DFT results

Crystal  Space group  System  Functional  Remark  Result
VFe₆Rh  P4/mmm  -  r2SCAN meta-GGA  -  reflectance (450 nm) 56 %; reflectance (550 nm) 57 %; reflectance (633 nm) 59 %; reflectance (650 nm) 59 %
Ba₄InO (001)  I4₁/a  13.5 Å slab  vdW-DF  -  density of states within about 0.2 eV of the Fermi level 1.003 states/eV per atom
Tl₂Y₂ZrSe₆  C2/m  -  r2SCAN+rVV10  -  energy above hull 18 meV/atom; cohesive energy 4.81 eV/atom; density 5.89 g/cm³; formation energy with spin-orbit coupling -1.551 eV/atom
Sc₄In₂O (101)  I4/mmm  terminated by a half layer of ScO, with Sc beneath  r2SCAN meta-GGA  -  tensile surface stress averaged over directions -0.6 N/m
CaP₆N₁₂H₄  Cmce  -  r2SCAN meta-GGA  -  highest polar longitudinal frequency 3418 cm-1
TiGeSi  C2/c  dilute Zn dopant  r2SCAN meta-GGA  it replaces Si; with a chemical potential of -0.27 eV for the replaced atom  heat of solution from its element 0.46 eV
V₂Co₂Au  P4/mbm  -  r2SCAN meta-GGA  -  interband ε2 (3 eV) 29; interband ε2 (5 eV) 6.7
Ti₃SiC₂ MAX phase  -  dilute Au dopant  r2SCAN meta-GGA  it replaces Si  heat of solution at saturation 0.31 eV; change of volume 5.8 Å³ per solute atom
P-6m2 WC(11-20) on F-43m GaN(110), fit 2  -  -  r2SCAN+rVV10  this method failed a lab check: work of separation  work of separation 2.32 J/m²
KNiO₂  C2/m  -  r2SCAN+U  -  volume 17 Å³ per atom
β-In0.5Al0.5GaO3–β-Ga1.5In0.5O3 heterointerface on β-Ga1.5In0.5O3(010)  -  -  a dielectric-dependent hybrid+SOC  this method failed a lab check: barrier for holes  hole barrier from the first layer into the second 0.115 eV
Sr₂GaRuO₆  C2/m  -  r2SCAN meta-GGA  -  electron mass (at 2° from the normal to the bc plane) 1.1 m_e; electron mass (at 2° from c) 2.0 m_e; electron mass (along b) 2.1 m_e